Simulation summary

## scandium vanadium indium carbide (Sc2VInC) [P4/mmm]
r²SCAN results
unscreened Drude plasma frequency ħω_p: 2.15 eV
lowest of the three principal unscreened plasma energies: 2.04 eV
lowest plasmon excitation energy: 14.51 eV
solar absorptance of an opaque sample: 52 %
visible light transmission (VLT) through a 10 nm film: 24 %
hyperbolic spectral bandwidth Δ(ħω): 0.00 eV

## Ca-Pd-Zn-Ga compound Ca2PdZn3Ga4 [P-4m2]
r²SCAN results
unscreened Drude plasma frequency ħω_p: 6.01 eV
lowest of the three principal unscreened plasma energies: 4.89 eV
lowest plasmon excitation energy: 13.07 eV
plasmonic FOM (−Re ε/Im ε) at 633 nm: 1.1
solar absorptance of an opaque sample: 30 %
visible light transmission (VLT) through a 10 nm film: 34 %